## Rh
PET-OMat-S (machine-learned potential) results
unit-cell volume: 56.16 Å³
number of atoms in the cell: 4
volume per atom: 14.04 Å³

## PbSiAs2 (space group R3m, #160)
rev-vdW-DF2 results
unit-cell volume (hexagonal axes): 351.8 Å³
number of atoms in the cell: 12
volume per atom: 29.32 Å³